Simulation summary

NbTe4 (P4/mcc) by r2SCAN+rVV10 → spectral reflectance R(λ) at 450 nm 44 %, spectral reflectance R(λ) at 550 nm 43 %, spectral reflectance R(λ) at 633 nm 43 %, spectral reflectance R(λ) at 650 nm 43 %
LaAuO (lanthanum gold oxide) (P4/nmm, no. 129), electrons in the conduction band by r2SCAN + spin-orbit coupling (remark: The undoped crystal's own electrons and holes change the coefficient by 10 μV/K or more up to 10¹⁹ per cm³ at 600 K and up to 10¹⁹ at 900 K, and the second set's often at heavier doping and lower temperature too. Those values hang on the gap, and on giving electrons and holes the same relaxation time. r2SCAN usually makes a gap too narrow. HSE06 gives these bands a gap of 0.34 eV) → maximum power factor divided by relaxation time at 300 K 17 ×10¹⁰ W/(m K² s), maximum power factor divided by relaxation time at 600 K 32 ×10¹⁰ W/(m K² s), maximum power factor divided by relaxation time at 900 K 44 ×10¹⁰ W/(m K² s)
Ga3Sr3SbSi2O14 (P321, no. 150), V_{Sr} defect by r2SCAN with HSE06 band edges → number of unpaired electrons (q = +1) 1, number of unpaired electrons (q = 0) 0.00, number of unpaired electrons (q = -1) 1, number of unpaired electrons (q = -2) 0.00
Mg3ZnV2O8 (R-3m), -2.4% uniaxial strain along [0001] by r2SCAN meta-GGA → maximum atom-resolved spin moment 1.031 μ_B, strain energy per atom 4.543 meV atom⁻¹, uniaxial stress (+ tensile, − compressive) -5.582 GPa
Ba2AlSbSe5 (Cmc21) by r2SCAN+rVV10 → NN Al–Se separation 2.35 Å, NN Sb–Se separation 2.62 Å, NN Ba–Se separation 3.23 Å
V-W compound VW2 (I4/mmm, no. 139) by DFT (PBEsol) → average volume per atom 14.7 Å3/atom
Pnma MoO3(100) on Fd-3m Si(100), fit 2 by r2SCAN+rVV10 with HSE06 band edges → ΔEv (MoO3 relative to Si) -2.41 eV, ΔEc (MoO3 relative to Si) -0.327 eV
CsKEu2I6 (Amm2) by r2SCAN+rVV10 → abs(m_spin) on Eu (SOC) 6.90 μ_B, total spin moment M_spin with spin–orbit coupling (SOC) 13.96 μB per formula unit
CaPt3 (R-3m) by r2SCAN meta-GGA → ε″ (interband, 3 eV) 10, ε″ (interband, 5 eV) 5.4
Pb3Ni3O11 (lead nickel oxide) (Pn-3, no. 201), double counting: following, bands: pbesol, kelvin: 600 by PBEsol+DMFT at 600 K → magnetic-ion share of the DMFT DOS at the gap edge where that share is smaller (0 if gapless or if a wide band sets the gap) 0.00 %
Fe-Co-Ga compound Fe4CoGa2 (R-3m, no. 166) by r2SCAN meta-GGA → L* (CIELAB colour) 78, CIE a* 0.00, b* value 7, C* (CIELAB color) 7
SiGeO4 (I-4, no. 82), 1 + 1 superlattice by DFT (PBEsol) → average volume per atom 15.5 Å3/atom
SnSbAs (Imm2, no. 44) by r2SCAN+rVV10 → single-crystal elastic constant C44 13.1 GPa, single-crystal elastic constant C55 10.0 GPa, single-crystal elastic constant C66 64.5 GPa
Gd-Fe-Ni-Cu compound GdFeNi2Cu2 (Cmmm, no. 65), (111) slab by r2SCAN meta-GGA → E_surf 1.85 J/m^2
C12H14Cl2I4N2Pb (P21/c, no. 14) by r2SCAN+rVV10 → single-crystal elastic constant C44 5.6 GPa, single-crystal elastic constant C55 8.0 GPa, single-crystal elastic constant C66 2.0 GPa, single-crystal elastic constant C15 3.6 GPa, single-crystal elastic constant C25 -1.5 GPa, single-crystal elastic constant C35 -2.1 GPa
KLuCoO3 (Cmcm) by HSE06 hybrid DFT → largest sphere-integrated Co moment magnitude 2.39 μ_B